Simulation summary

Compound	Symmetry	Functional	Result
KLiSn4Br10	I422	PBEsol	cell volume V 924.2 Å³; number of formula units Z 2; volume per atom 28.88 Å³
YSc2S4	Cmcm	r2SCAN	unit-cell volume 568.1 Å³; number of formula units Z 4
α-MoB2	P6/mmm	BLYP	unit cell volume 27.45 Å³; number of atoms in the cell 3
Cu8Ag3	C2/m	SevenNet-0 (machine-learned potential)	conventional cell volume (22 atoms) 297.5 Å³
Ba2CaAlSi2	Ibam	r2SCAN	unit cell volume 717.6 Å³; number of atoms in the cell 24
InB	P-3m1	r2SCAN	unit cell volume 1365 Å³; number of formula units Z 38; volume per atom 17.96 Å³
C2H6N4Se2	P2_1/c	rev-vdW-DF2	unit cell volume (Z = 2) 319.0 Å³
MgGa3	Pm-3m	r2SCAN	conventional cell volume 70.75 Å³; number of formula units Z 1
Pt2Cu5Au2	C2/m	r2SCAN	cell volume (Z = 2) 247.0 Å³
TeSe2	C2/m	r2SCAN+rVV10	unit cell volume 168.0 Å³; number of atoms in the cell 6
FeSb2O4	P42/m	r2SCAN+U	cell volume (28 atoms) 471.2 Å³
NaSmP2S6	P2_1/c	vdW-DF2	cell volume (Z = 4) 952.8 Å³
Ca4Al6O13	I-43m	HSEsol	unit cell volume 667.9 Å³; number of atoms in the cell 46
Cd5S4Se	I-4	LDA	conventional cell volume (20 atoms) 499.8 Å³
Ca4Sn3O10	I4/mmm	MACE-MPA-0 (machine-learned potential)	volume of the unit cell (Z = 2) 467.2 Å³; volume per atom 13.74 Å³
CoNi2Pb	P4/mmm	PBEsol	conventional cell volume 52.57 Å³; number of atoms in the cell 4; volume per atom 13.14 Å³
Zn7S4Se3	R3m	PET-OMat-S (machine-learned potential)	unit-cell volume (hexagonal axes) 909.0 Å³; number of formula units Z 3; volume per atom 21.64 Å³
CaIrPdGe2	I-4m2	r2SCAN	unit cell volume 182.6 Å³; number of atoms in the cell 10
Li2TaNbO6	R3	SevenNet-l3i5 (machine-learned potential)	unit-cell volume (hexagonal axes) 330.4 Å³; number of atoms in the cell 30; volume per atom 11.01 Å³
Si3Se2O4	C2	WC	conventional cell volume 317.0 Å³; number of atoms in the cell 18
Fe2Ir3	R-3m	r2SCAN	unit-cell volume (hexagonal axes, Z = 3) 202.7 Å³; volume per atom 13.51 Å³
Ag2Ga2GeO6	C2/m	r2SCAN	unit cell volume (Z = 2) 278.0 Å³
MgHfIr2	Fm-3m	r2SCAN	unit-cell volume 255.7 Å³; number of atoms in the cell 16
AgSbTe	Pnma	r2SCAN+rVV10	volume of the unit cell (Z = 4) 391.3 Å³; volume per atom 32.61 Å³